1. ordered ZnSe0.5Te0.5 (Cm), I dopant on a Se site (I_Se) (site 2 of 2), I doping level: 25%: HSE06 computed widest gap in the density of states around E_F 1.845 eV, computed HOMO-LUMO energy gap ΔE_HL 0.000 eV [lab value: undoped ZnSe0.5Te0.5 (alloy, F-43m): band gap = 2.3 eV]
2. silver chloride (AgCl) (R3m), Se dopant on a Cl site (Se_Cl) (site 2 of 4), 1/16 substitution: AM05 (remark: doubtful: the moment doesn't fit the electron count, so bands are partly filled on this k-mesh) computed widest gap in the density of states around E_F 0.916 eV, computed HOMO-LUMO energy gap ΔE_HL 0.000 eV [lab value: undoped AgCl (rock-salt, Fm-3m): band gap = 3.2 eV (300 K, indirect)]
3. ordered Hg0.25Zn0.75Se0.6875S0.0625Te0.25 (Cm): HSE06 computed widest gap in the density of states around E_F 1.081 eV, computed HOMO-LUMO energy gap ΔE_HL 1.081 eV
4. GaAl4As3Sb2 (I-4m2), neutral Sb-on-Al antisite (site 2 of 2), 30-atom cell: HSE06 computed widest gap in the density of states around E_F 0.550 eV, computed HOMO-LUMO energy gap ΔE_HL 0.403 eV
5. MgAuF5 (P-1), neutral vacant Au site (Va_Au), 28-atom simulation cell: HSE06 (remark: doubtful) computed widest gap in the density of states around E_F 2.445 eV
6. zinc aluminate spinel, Fe dopant on an Al site (Fe_Al), 1/16 substitution: HSE06 computed widest gap in the density of states around E_F 3.998 eV, computed HOMO-LUMO energy gap ΔE_HL 3.998 eV, net spin magnetization integrated over the cell 5 μB, maximum spin magnetic moment on a single atom 4.170 μB
7. ordered Mg0.25Cd0.75Te (P-43m), Ga dopant on a Cd site (Ga_Cd), 1/12 substitution: HSE06 computed widest gap in the density of states around E_F 1.290 eV, maximum spin magnetic moment on a single atom 0.155 μB
8. Sr2TlSbO6 (R-3): HSE06 computed widest gap in the density of states around E_F 2.409 eV, computed HOMO-LUMO energy gap ΔE_HL 2.409 eV
9. ordered CsBr0.6I0.4 (C2/m): DD-r²SCANH computed widest gap in the density of states around E_F 6.696 eV, computed HOMO-LUMO energy gap ΔE_HL 6.696 eV
10. YMnGeO5 (P-1), Sb dopant on a Ge site (Sb_Ge), 1/4 substitution: HSE06 computed widest gap in the density of states around E_F 2.746 eV, computed HOMO-LUMO energy gap ΔE_HL 2.746 eV, net spin magnetization integrated over the cell 1 μB, maximum spin magnetic moment on a single atom 4.326 μB
11. Mg2Cd4HgSe7 (R3m), P dopant on a Se site (P_Se) (site 3 of 7), 1/28 substitution: HSE06 (remark: doubtful) computed widest gap in the density of states around E_F 1.065 eV, net spin magnetization integrated over the cell 0.000 μB, maximum spin magnetic moment on a single atom 0.000 μB
12. BaScCuTe3 (Cmcm), neutral interstitial Sc (Sc_i), 36-atom simulation cell: HSE06 (remark: doubtful: the moment doesn't fit the electron count, so bands are partly filled on this k-mesh) computed widest gap in the density of states around E_F 0.276 eV, computed HOMO-LUMO energy gap ΔE_HL 0.000 eV, net spin magnetization integrated over the cell 2 μB, maximum spin magnetic moment on a single atom 0.621 μB
13. Ga3Al3P5As (P2), neutral P-on-Al antisite (next to 1 As and 3 P), 24-atom cell: HSE06 (remark: doubtful) computed widest gap in the density of states around E_F 0.765 eV, net spin magnetization integrated over the cell 0.250 μB, maximum spin magnetic moment on a single atom 0.040 μB
14. Y3ScO6 (R-3), Ni substituting for Sc (site 1 of 2), 1 in 4: DD-r²SCANH (remark: doubtful) computed widest gap in the density of states around E_F 5.024 eV
15. LiNbO3-type zinc metagermanate (R3c), Ag dopant on a Zn site (Ag_Zn), 1/14 substitution: r²SCAN+D3(BJ)-ATM computed widest gap in the density of states around E_F 1.520 eV, computed HOMO-LUMO energy gap ΔE_HL 0.000 eV
16. hafnium pentatelluride (HfTe5), neutral Hf-on-Te antisite defect (Hf_Te) (site 5 of 5) in a sheet, 30-atom simulation cell: HISS (remark: doubtful: a label or description may not fit the structure that was computed) computed widest gap in the density of states around E_F 1.282 eV, computed HOMO-LUMO energy gap ΔE_HL 1.282 eV